Calculated properties

IrTe2 contact to Bi2Te3 monolayer; r2SCAN+rVV10; unrelaxed work of separation 0.329 J/m²; spacing 3.269 Å; work function of the contact 5.123 eV; change of vacuum level on adding the sheet -0.366 eV
monolayer WS2 on Cu3Au(111); r2SCAN+rVV10; unrelaxed work of separation 0.817 J/m²; spacing 2.44 Å; work function of the contact 4.74 eV; change of vacuum level on adding the sheet -0.234 eV
PtTe contact to WS2 monolayer; r2SCAN+rVV10; unrelaxed work of separation 0.326 J/m²; spacing 3.41 Å; work function of the contact 4.78 eV; change of vacuum level on adding the sheet 0.0707 eV